Calculated properties

Mg2ZnTe3 [Cc, monoclinic], electrons in the conduction band by r²SCAN with spin–orbit coupling → S at carrier concentration 1e+18 cm⁻³ and T = 600 K -378 uV/K, S at carrier concentration 1e+19 cm⁻³ and T = 600 K -197 uV/K, S at carrier concentration 1e+20 cm⁻³ and T = 600 K -125 uV/K, S at carrier concentration 1e+21 cm⁻³ and T = 600 K -94 uV/K
HfZr2Pd4Sb4 [I-42m], holes by r²SCAN with spin–orbit coupling (remark: The undoped crystal's own electrons and holes change the coefficient by 10 μV/K or more up to 10¹⁸ per cm³ at 600 K and up to 10¹⁹ at 900 K, and the second set's often at heavier doping and lower temperature too. Those values hang on the gap, and on giving electrons and holes the same relaxation time. HSE06 gives these bands a gap of 0.77 eV) → S at carrier concentration 1e+18 cm⁻³ and T = 600 K 648 uV/K, S at carrier concentration 1e+19 cm⁻³ and T = 600 K 484 uV/K, S at carrier concentration 1e+20 cm⁻³ and T = 600 K 292 uV/K, S at carrier concentration 1e+21 cm⁻³ and T = 600 K 120 uV/K